| compound | space group | case | functional | remark | result |
|---|---|---|---|---|---|
| Rh2O3(II)-type Al₂O₃ | - | N_O center, site 8d at 0.15 0.39 0.4 | r2SCAN with HSE06 band edges | - | (3+/2+) CTL above the VBM 0.84 eV; (3+/2+) CTL below the CBM 6.65 eV; (2+/+) CTL above the VBM 1.10 eV; (2+/+) CTL below the CBM 6.39 eV; (+/0) CTL above the VBM 1.66 eV; donor ionization energy (+/0) 5.83 eV |
| monoclinic PtI₃ | No. 15 | O_I center, site 8f at 0.14 0.1 0.12 | DD-RSH-CAM | - | acceptor ionization energy (0/−) 0.77 eV; (0/−) CTL below the CBM 0.20 eV |
| monoclinic Mg₂HgTe₃ | No. 9 | Mgᵢ center | r2SCAN+rVV10 with HSE06 band edges | further charges may be stable | (2+/0) CTL above the VBM 1.51 eV; (2+/0) CTL below the CBM 0.57 eV |
| wurtzite BeO | No. 186 | B_Be-Hᵢ | HSE06 hybrid DFT | B_Be–H_i(-4) may not be converged | (2−/4−) CTL above the VBM 8.53 eV; (2−/4−) CTL below the CBM 1.05 eV |
| tetragonal AgGaGeS₄ | No. 82 | N_S center | HSE06 hybrid DFT | - | acceptor ionization energy (0/−) 1.00 eV; (0/−) CTL below the CBM 2.07 eV |
| tetragonal MgGeN₂ | No. 122 | Hᵢ center | HSE06 hybrid DFT | - | (+/−) CTL above the VBM 3.19 eV; (+/−) CTL below the CBM 0.77 eV |
| baryte (BaSO₄) | - | Cl_O center, site 4c at 0.19 0.25 0.55 | r2SCAN with HSE06 band edges | - | acceptor ionization energy (0/−) 3.76 eV; (0/−) CTL below the CBM 4.36 eV |
| β-NaFeO2-type MgSiN₂ | - | Si_N center, site 4a at 0.11 0.16 0.42 | DD-RSH-CAM | further charges may be stable | (3+/2+) CTL above the VBM 1.33 eV; (3+/2+) CTL below the CBM 5.12 eV; (2+/+) CTL above the VBM 1.90 eV; (2+/+) CTL below the CBM 4.55 eV; (+/0) CTL above the VBM 2.42 eV; donor ionization energy (+/0) 4.03 eV |
| Si2(CN2)N2 | Aea2 | Ti on C's site | HSE06 hybrid DFT | further charges may be stable | (+/0) CTL above the VBM 1.52 eV; donor ionization energy (+/0) 4.27 eV; (0/2−) CTL above the VBM 4.30 eV; (0/2−) CTL below the CBM 1.49 eV; (2−/3−) CTL above the VBM 5.18 eV; (2−/3−) CTL below the CBM 0.61 eV |
| a-O₇₁.₄₃Ta₂₈.₅₇ | - | C_Ta center, mean over sites | r2SCAN meta-GGA | the same calculation in HSE06 failed its lab check; a learned potential made the glass | acceptor ionization energy (0/−) 0.46 eV; (−/2−) CTL above the VBM 3.92 eV; (2−/3−) CTL above the VBM 3.49 eV; (−/3−) CTL above the VBM 3.71 eV |
| corundum-type Mg4Ta2O9 | P-3c1 | Ta on Mg's site, site 4d at 1/3 2/3 0.31 | HSE06 hybrid DFT | - | acceptor ionization energy (0/−) 5.12 eV; (0/−) CTL below the CBM 0.92 eV; (−/2−) CTL above the VBM 5.81 eV; (−/2−) CTL below the CBM 0.23 eV |
| tetragonal BaSr₂AlO₄F | No. 140 | V_O center | HSE06 hybrid DFT | - | (2+/+) CTL above the VBM 2.45 eV; (2+/+) CTL below the CBM 3.67 eV; (+/0) CTL above the VBM 3.28 eV; donor ionization energy (+/0) 2.84 eV; acceptor ionization energy (0/−) 5.97 eV; (0/−) CTL below the CBM 0.15 eV |
| Mg3(BO3)2 | Pnnm | C on O's site, site 4g at 0.25 0.68 0 | r2SCAN with HSE06 band edges | further charges may be stable | acceptor ionization energy (0/−) 3.06 eV; (0/−) CTL below the CBM 4.20 eV; (−/2−) CTL above the VBM 5.79 eV; (−/2−) CTL below the CBM 1.48 eV |
| rhombohedral RbDyO₂ | No. 166 | Rbᵢ center | HSE06 hybrid DFT | further charges may be stable; 4f levels left out | (+/0) CTL above the VBM 5.04 eV; donor ionization energy (+/0) 0.04 eV |
| BeSnP2 | I-42d | C on P's site | HSE06 hybrid DFT | - | acceptor ionization energy (0/−) 0.04 eV; (0/−) CTL below the CBM 1.60 eV |
| BaY2Si2O7F2 | P-1 | Zr on Y's site, site 2i at 0.17 0.2 0.62 | HSE06 hybrid DFT | - | (+/0) CTL above the VBM 5.07 eV; donor ionization energy (+/0) 1.86 eV; acceptor ionization energy (0/−) 6.21 eV; (0/−) CTL below the CBM 0.72 eV |
| rhombohedral Ba₃(PO₄)₂ | No. 166 | K_Ba center, site 6c at 0 0 0.21 | r2SCAN with HSE06 band edges | further charges may be stable | acceptor ionization energy (0/−) 1.30 eV; (0/−) CTL below the CBM 5.70 eV |
| orthorhombic RbNa₂BO₃ | No. 59 | Pr_Na center | DD-RSH-CAM | further charges may be stable; 4f levels left out | (2+/+) CTL above the VBM 5.57 eV; (2+/+) CTL below the CBM 2.04 eV; (+/0) CTL above the VBM 6.90 eV |
| hexagonal YScO₃ | No. 185 | Scᵢ center | HSE06 hybrid DFT | further charges may be stable | (3+/2+) CTL above the VBM 3.74 eV; (3+/2+) CTL below the CBM 1.14 eV; (2+/+) CTL above the VBM 4.37 eV |
| hexagonal BaTe | No. 194 | Sb_Te center | r2SCAN+rVV10 with HSE06 band edges | - | (+/0) CTL above the VBM 0.33 eV; donor ionization energy (+/0) 1.68 eV; acceptor ionization energy (0/−) 0.85 eV; (0/−) CTL below the CBM 1.16 eV |
| orthorhombic Mg₂VN₃ | No. 36 | Mo_V center | DD-RSH-CAM | - | (+/0) CTL above the VBM 2.23 eV; donor ionization energy (+/0) 1.52 eV |
| triclinic Ge₇Si₂₅ | No. 1 | Hᵢ center | r2SCAN with HSE06 band edges | - | (+/−) CTL above the VBM 0.62 eV; (+/−) CTL below the CBM 0.44 eV |
| monoclinic SrSi₇N₁₀ | No. 7 | Li_Sr center | r2SCAN with HSE06 band edges | further charges may be stable | acceptor ionization energy (0/−) 1.07 eV; (0/−) CTL below the CBM 4.25 eV |
| monoclinic Ga₂O₃ | - | S_O-S_O | HSE06 hybrid DFT | - | (2+/0) CTL above the VBM 2.11 eV; (2+/0) CTL below the CBM 2.07 eV |
| HfZrO4 | Pc | F on O's site next to Sr on Hf's site, an ordered alloy | HSE06 hybrid DFT | - | (−/3−) CTL above the VBM 5.47 eV; (−/3−) CTL below the CBM 0.11 eV |
| trigonal InSiSe₃ | No. 162 | Br_Se center | DD-RSH-CAM | further charges may be stable | (+/0) CTL above the VBM 1.89 eV; donor ionization energy (+/0) 0.01 eV |
| orthorhombic SnB₄O₇ | No. 31 | In_Sn center | DD-RSH-CAM | - | (+/0) CTL above the VBM 1.95 eV; donor ionization energy (+/0) 3.94 eV; acceptor ionization energy (0/−) 2.84 eV; (0/−) CTL below the CBM 3.05 eV |
| monoclinic La₅O₂NS₄ | No. 12 | C_O center, site 4i at 0.5 0 0.09 | HSE06 hybrid DFT | - | (3+/2+) CTL above the VBM 0.47 eV; (3+/2+) CTL below the CBM 1.81 eV; (2+/0) CTL above the VBM 1.16 eV; (2+/0) CTL below the CBM 1.11 eV; acceptor ionization energy (0/−) 1.27 eV; (0/−) CTL below the CBM 1.01 eV |
| Li3AlN2 | Ia-3 | Al on N's site, site 24d at 0.22 0 0.25 | r2SCAN with HSE06 band edges | further charges may be stable | (3+/0) CTL above the VBM 2.71 eV; (3+/0) CTL below the CBM 1.44 eV; acceptor ionization energy (0/−) 3.44 eV; (0/−) CTL below the CBM 0.71 eV |
| CdI2-type ZrSe₂ | - | F_Se center | DD-RSH-CAM | further charges may be stable | (+/0) CTL above the VBM 0.99 eV; donor ionization energy (+/0) 0.00 eV |
| orthorhombic Ca₅Sn₂As₆ | No. 55 | V_Ca center, site 4g at 0.13 0.57 0 | r2SCAN+rVV10 with HSE06 band edges | - | acceptor ionization energy (0/−) 0.01 eV; (0/−) CTL below the CBM 0.79 eV; (−/2−) CTL above the VBM 0.05 eV; (−/2−) CTL below the CBM 0.75 eV |
| orthorhombic CdZnS₂ | No. 33 | S_Zn center | HSE06 hybrid DFT | - | (2+/+) CTL above the VBM 0.25 eV; (2+/+) CTL below the CBM 2.44 eV; (+/0) CTL above the VBM 0.73 eV; donor ionization energy (+/0) 1.96 eV; acceptor ionization energy (0/−) 1.99 eV; (0/−) CTL below the CBM 0.70 eV |